NiIr2 [Immm, No. 71]
functional: r2SCAN
plasma frequency along the a axis: 6.9 eV
ħω_p,b: 6.4 eV
plasma frequency ωp along c: 5.7 eV

TaVAl2 [P4/mmm, No. 123]
functional: MACE-MPA-0 (machine-learned potential)
enthalpy of formation: -0.2 eV/atom

Sc2PdGe [P2_1/m, No. 11]
functional: r2SCAN
K0: 102 GPa

PrFeOS2 [Pbcm]
functional: r2SCAN
ρ_calc: 5.07 g/cm³
signed distance to the hull of all other phases (positive above): 73 meV per atom